- Ti2RuAl [P3m1]: r2SCAN+SOC average volume per atom 15.7 Å3/atom
- RbFeTe2 [C2/c], +0.75% biaxial strain in the (100) plane: GGA-PBE average volume per atom 36.5 Å3/atom